First-principles data

r2SCAN+rVV10 with HSE06 band edges gives Mn on Pm's site in Cs3Pr2PmS6 (C2/m) (in the growth that favours it most) an E_form at the VBM (q = 0) of 1.45 eV and an E_form at the VBM (q = -1) of 2.81 eV.
DFT (r2SCAN) gives Pb4Lu2O7 (P21, no. 4) a formation energy of -2.21 eV/atom.
DFT (r2SCAN) predicts that BaHgO2 (R-3m) has a G of 10.8 GPa, a tensile modulus of 30.2 GPa, a Poisson's ratio of 0.40, a theoretical density of 6.44 g/cm^3, a hydrostatic bulk modulus of 47.1 GPa and a universal anisotropy index (5G_V/GR + KV/KR − 6) of 5.6.
DFT-PBEsol predicts that MgCdSTe (Pmc21, no. 26) has a Voigt–Reuss–Hill shear modulus of 14.10 GPa, a polycrystalline Young's modulus (Hill) of 38.51 GPa, a VRH Poisson's ratio of 0.366, a longitudinal wave velocity of the polycrystalline aggregate of 3.912 km/s, an isotropic aggregate VS of 1.801 km/s and a Debye temperature from elastic wave velocities of 198.2 K.
DFT (r2SCAN) gives Rb2SrP2O6 (C2/m, no. 12) a one-dimensional rms displacement of Rb atoms at 298 K of 0.131 angstrom, a one-dimensional rms displacement of Sr atoms at 298 K of 0.084 angstrom, a one-dimensional rms displacement of P atoms at 298 K of 0.083 angstrom and a one-dimensional rms displacement of O atoms at 298 K of 0.122 angstrom.
DFT (r2SCAN) predicts that Nb2Co2GeSi (Pmc21) (at 8 GPa) has an average volume per atom of 13.1 Å3/atom.
DFT (r2SCAN) predicts that Ag2PO4 (Fddd, no. 70) has a plasma energy ħω_p of 1.20 eV, a root-mean-square Fermi velocity of 1.79 ×10⁵ m/s, a ρ0 × λ of 65.8 ×10⁻¹⁶ Ω m², an ωp,min of 0.90 eV, a plasma frequency along the direction where it is highest of 1.39 eV and an electrical resistivity times electron mean free path (ρ·λ) for transport along the best axis of 56.3 ×10⁻¹⁶ Ω m².
DFT (r2SCAN) gives LaGa2Sn2 (Cmcm, no. 63) a Fermi-level DOS including spin-orbit effects of 0.44 per eV per atom.
DFT (r2SCAN) predicts that LaRhGa3 (Cmcm, no. 63) has a La 5d PDOS at EF (states/eV/La atom) of 0.37, a La 4f PDOS at EF (states/eV/La atom) of 0.063, a Rh 4d PDOS at EF (states/eV/Rh atom) of 0.44, a Ga 4s PDOS at EF (states/eV/Ga atom) of 0.023 and a Ga 4p PDOS at EF (states/eV/Ga atom) of 0.20.
hybrid DFT (HSE06) gives a Ge dopant on a Si site complexed with a missing Si atom in 4H-SiC (P63mc, no. 186) (remark: Ge_Si–v_Si(+1) can rearrange into a lower defect; Ge_Si–v_Si(0) can rearrange into a lower defect; Ge_Si–v_Si can rearrange into a lower defect; at or just beyond a band edge in HSE06) a (+/0) donor level above the valence band of 0.01 eV and a (+/0) donor level below the conduction band of 3.13 eV.
HSE06 + spin-orbit coupling gives the GaP/GaAs1−xPx (x = 0.625) interface, coherently strained to (001)-oriented Al0.5Ga0.5P a conduction band offset Ec(GaAs0.375P0.625) − Ec(GaP) of 0.0297 eV, a valence band offset Ev(GaP) − Ev(GaAs0.375P0.625) of -0.292 eV, a calculated band gap Eg of GaP of 2.18 eV and a calculated band gap Eg of GaAs0.375P0.625 of 1.92 eV.
r2SCAN+rVV10 shifted to the HSE06 gap gives C24H20O4PRe (I-4, no. 82) an optical absorption edge at 1 μm⁻¹ (direct transitions only) of 4.99 eV, a calculated energy difference ΔE (absorption onset minus band gap) of 0.09 eV, an optical absorption edge at 10 μm⁻¹ (direct transitions only) of 5.00 eV, an α_direct at λ = 589 nm of 0.00 per μm and an ideal solar cell efficiency η (thickness L = 0.5 μm, direct absorption) of 0.0 %.
r2SCAN+rVV10 gives CdZnTe2 (Cm, no. 8) a F_vib including zero-point energy at 50 K of 19 meV per atom, a F_vib including zero-point energy at 100 K of 12 meV per atom, a F_vib including zero-point energy at 200 K of -17 meV per atom, a F_vib including zero-point energy at 298 K of -58 meV per atom, a F_vib including zero-point energy at 600 K of -227 meV per atom and a F_vib including zero-point energy at 1000 K of -511 meV per atom.
DFT (r2SCAN) predicts that V3NiN (Pm-3m, no. 221) (remark: doubtful: a missing or small moment may come from starting with too little spin, or none) has a formation energy of -0.59 eV/atom.
r2SCAN + spin-orbit coupling predicts that Na10CaSi12 (I-43m) has a valence-band spin splitting of 0.00 meV and a spin-splitting energy ΔE (CB) of 0.00 meV.
r2SCAN+rVV10 gives amorphous Te-Se-Ge (40 at.% Se and 15 at.% Ge, balance Te) (remark: a learned potential made the glass) a mass per unit volume of 4.97 g/cm^3.